[DFT-r2SCAN] GdCoGa2 (Cmmm): magnetisation = 0.00 T, size of the spin polarisation at Fermi level = 0.0 %
[r2SCAN+U+rVV10] Mn₁₂NiCl₂₁F₅ (P1, no. 1) (remark: the magnetic order is undecided): magnetisation = 0.86 T
[DFT-r2SCAN] VCo₂O₄ (R3m, no. 160): magnetisation = 0.65 T, size of the spin polarisation at Fermi level = 100 %, lead of parallel spins over the best other order = -48 meV per magnetic atom; vs experimental value: VCo2O4 (spinel, Fd-3m): saturation moment per atom = 0.03 μB (4.2 K)
[r2SCAN+U] VMnO₃ (Cc, no. 9): magnetisation = 0.00 T, lead of parallel spins over the best other order = -8 meV per magnetic atom
[r2SCAN+U] MnCuF₄ (C2/m, no. 12): magnetisation = 0.63 T, lead of parallel spins over the best other order = -62.8 meV per magnetic atom
[r2SCAN+U] OsFeO₄ (P2/c, no. 13): magnetisation = 0.37 T, lead of parallel spins over the best other order = 10.7 meV per magnetic atom
[DFT-r2SCAN] Pb2TiReO6 (C2/m): magnetisation = 0.00 T, size of the spin polarisation at Fermi level = 0.0 %, lead of parallel spins over the best other order = -158.4 meV per magnetic atom
[DFT-r2SCAN] GaCoRh₂ (Fm3̄m, no. 225): magnetisation = 0.66 T, size of the spin polarisation at Fermi level = 87 %
[DFT-r2SCAN] Li2Gd3Mg13Ru2 (P4/mmm) (remark: the magnetic order is undecided): magnetisation = 0.56 T, size of the spin polarisation at Fermi level = 7 %, lead of parallel spins over the best other order = 0.0 meV per magnetic atom
[r2SCAN+U] Tc₂Mo₂Ba₅O₁₅ (P6₃/mmc, no. 194): magnetisation = 0.00 T, lead of parallel spins over the best other order = -79 meV per magnetic atom
[DFT-r2SCAN] vanadium dioxide(B): magnetisation = 0.34 T, size of the spin polarisation at Fermi level = 100 %
[DFT-r2SCAN] CeScSb (I4/mmm): magnetisation = 0.39 T
[DFT-r2SCAN] NbRuNa₂O₆ (P2₁/c, no. 14): magnetisation = 0.00 T
[DFT-r2SCAN] Sr2AlRuO6 (Fm-3m): magnetisation = 0.00 T, lead of parallel spins over the best other order = -81.5 meV per magnetic atom
[r2SCAN+U] Cr₃K₂F₉ (Cm, no. 8): magnetisation = 0.64 T, lead of parallel spins over the best other order = 20.5 meV per magnetic atom
[DFT-r2SCAN] InCoRh₂ (Fm3̄m, no. 225): magnetisation = 0.57 T, size of the spin polarisation at Fermi level = 86 %, lead of parallel spins over the best other order = 13.2 meV per magnetic atom
[r2SCAN+U] iron tetrafluoride (P4̄2₁m, no. 113): magnetisation = 0.00 T, lead of parallel spins over the best other order = -3.2 meV per magnetic atom
[DFT-r2SCAN] OsAlSr₂O₆ (Fm3̄m, no. 225): magnetisation = 0.00 T, lead of parallel spins over the best other order = -95.9 meV per magnetic atom
[r2SCAN+U] cobalt(II) oxide (P6₃/mmc, no. 194): magnetisation = 0.00 T
[r2SCAN+U] ferric oxide (Cm, no. 8) (remark: the magnetic order is undecided): magnetisation = 0.52 T, lead of parallel spins over the best other order = -192.9 meV per magnetic atom; vs experimental value: Fe2O3 (γ): saturation magnetisation = 0.524 T (298 K)
[r2SCAN+U+rVV10] vanadium monoxide (R3m, no. 160): magnetisation = 0.00 T
[r2SCAN+rVV10] MnZn₄Te₅ (I4̄, no. 82): magnetisation = 0.00 T, lead of parallel spins over the best other order = -5 meV per magnetic atom
[r2SCAN+U] nickel chromite (Imma, no. 74) (remark: the magnetic order is undecided): magnetisation = 0.00 T, lead of parallel spins over the best other order = -50 meV per magnetic atom; vs experimental value: NiCr2O4 (spinel): saturation moment per atom = 0.0471 μB (4.2 K, at 10 kOe)